Simulation summary

Ga2GeO5 in No. 63 / r²SCAN / unit cell volume (Z = 4) 342.1 Å³ / volume per atom 10.69 Å³
vanadium dioxide (VO2) in No. 87 / GGA-PBEsol / unit-cell volume (Z = 8) 281.3 Å³
MnP-type vanadium arsenide in No. 62 / MACE-MPA-0 (machine-learned potential) / cell volume 121.6 Å³ / number of atoms in the cell 8 / volume per atom 15.20 Å³
Ta3AlC in No. 221 / r²SCAN / volume of the unit cell 77.80 Å³ / number of atoms in the cell 5
V2Ir3Ga in No. 123 / TM / cell volume V (6 atoms) 82.03 Å³
C7H7FO4 in P-1 / r²SCAN+D3(BJ) / unit cell volume (Z = 2) 357.7 Å³
galena (PbS) in Fm-3m / r²SCAN / unit cell volume 213.3 Å³ / number of atoms in the cell 8
MnP-type iridium monosilicide in No. 62 / OFR2 / unit-cell volume (8 atoms) 113.1 Å³ / volume per atom 14.13 Å³
TiCu3Si in No. 129 / r²SCAN / volume of the unit cell 128.2 Å³ / number of atoms in the cell 10 / volume per atom 12.82 Å³
Cu4ICl3 in No. 215 / DFT-LDA / volume of the unit cell (8 atoms) 158.6 Å³ / volume per atom 19.83 Å³
IrWO5 in No. 38 / MACE-MPA-0 (machine-learned potential) / volume of the conventional unit cell 191.5 Å³ / number of formula units Z 2
Pd2InTe in No. 14 / r²SCAN / cell volume (16 atoms) 335.7 Å³ / volume per atom 20.98 Å³
vanadium monoxide (VO) in No. 131 / r²SCAN+U / unit cell volume 48.44 Å³ / number of formula units Z 2
GaAl2BN4 in No. 121 / GGA-PBEsol / unit-cell volume 149.8 Å³ / number of formula units Z 2
Sn2SiGe2 in No. 160 / HSE / cell volume (hexagonal axes) 806.7 Å³ / number of atoms in the cell 30 / volume per atom 26.89 Å³
Ba2Y2O5 in No. 12 / GGA-PBEsol / unit cell volume 304.9 Å³ / number of atoms in the cell 18 / volume per atom 16.94 Å³
InSeO3F in No. 11 / HSE / volume of the unit cell 181.0 Å³ / number of atoms in the cell 12
WAl4 in No. 87 / GGA-PBE / unit cell volume (10 atoms) 154.7 Å³ / volume per atom 15.47 Å³
PtPdSi4 in No. 166 / SevenNet-0 (machine-learned potential) / unit cell volume (hexagonal axes) 296.1 Å³ / number of atoms in the cell 18
PdTaNbSe6 in No. 8 / PBE+D3(BJ) / cell volume V (18 atoms) 381.9 Å³
lead bismuth oxyiodide (PbBiO2I) in No. 107 / r²SCAN / unit cell volume (Z = 2) 227.0 Å³
high-temperature clinoenstatite (magnesium metasilicate) / HSE / unit cell volume (Z = 8) 432.8 Å³
Th3P4-type hafnium(IV) nitride / OFR2 / volume of the conventional unit cell 296.8 Å³ / number of atoms in the cell 28 / volume per atom 10.60 Å³
Ni14RhPt in No. 38 / r²SCAN / unit cell volume (32 atoms) 358.7 Å³
HgZn2Te3 in C2 / r²SCAN / unit cell volume (Z = 2) 337.3 Å³ / volume per atom 28.11 Å³
hcp silver / PET-MAD-S 1.6 (machine-learned potential) / unit cell volume (2 atoms) 34.94 Å³ / volume per atom 17.47 Å³
Ba2Zn4AlGaSn2 in No. 38 / HSE / conventional cell volume (20 atoms) 485.6 Å³
YIr2Si2 in P4/nmm / r²SCAN / volume of the conventional unit cell (10 atoms) 165.7 Å³
NiCuSb2 in P-3m1 / HISS / cell volume V 72.34 Å³ / number of atoms in the cell 4
hemimorphite (Zn4Si2O7(OH)2·H2O) / revPBE / unit cell volume 493.2 Å³ / number of atoms in the cell 40
CaSn5 in No. 164 / r²SCAN / cell volume 323.8 Å³ / number of formula units Z 2
BaGdGe2 in No. 63 / GGA-PBEsol / unit cell volume 434.5 Å³ / number of formula units Z 4